Calculated properties

## KICl₂ in P6₃/mmc
PBE results
unit cell volume: 343.8 Å³
number of atoms in the cell: 8

## Fe2Ni3Ge in P-3m1
PBEsol results
unit cell volume: 135.5 Å³
number of formula units Z: 2

## Sb₄AlN₅ in R3m
r2SCAN results
unit cell volume (hexagonal axes, Z = 3): 572.1 Å³

## TiTaTe4 in P-3m1
rev-vdW-DF2 results
unit cell volume (6 atoms): 159.6 Å³

## VTiSi₂ in P2/m
r2SCAN results
unit cell volume: 54.63 Å³
number of atoms in the cell: 4

## Al₃CuHf₂ in P6₃/mmc
r2SCAN results
unit cell volume: 196.9 Å³
number of formula units Z: 2

## cubic SnMg₂
r2SCAN results
unit cell volume: 310.0 Å³
number of formula units Z: 4

## Ga₂Rb₂Se₃ in C2/m
r2SCAN+rVV10 results
unit cell volume (Z = 4): 824.6 Å³
volume per atom: 29.45 Å³

## WCuSi2 in P21/m
r2SCAN results
unit cell volume: 114.7 Å³
number of atoms in the cell: 8

## MoVB in Cmcm
r2SCAN results
unit cell volume (Z = 4): 135.9 Å³

## ZrHf7Si8 in Pmmm
r2SCAN results
unit cell volume: 281.8 Å³
number of atoms in the cell: 16
volume per atom: 17.61 Å³

## BiCuO₂ in Immm
PBEsol results
unit cell volume (Z = 4): 260.8 Å³